First-principles data

C14 Cr2Ti (P63/mmc)
functional: revPBE+D3
magnetic moment per atom: 0.00 μ_B/atom